Calculated properties

Task: estimate the r2SCAN meta-GGA result for La2CoP (Amm2).
Answer: avg. Im ε_inter for λ from 800 to 2500 nm 28

Task: estimate the r2SCAN+rVV10 result for Ag2Se4Te (#55).
Answer: avg. Im ε_inter for λ from 800 to 2500 nm 25

Q: What does r2SCAN meta-GGA give for CoRh4V4 (#139)?
A: The avg. Im ε_inter for λ from 800 to 2500 nm is 61.

Task: estimate the r2SCAN+rVV10 result for CuFS2 (#20).
Answer: avg. Im ε_inter for λ from 800 to 2500 nm 17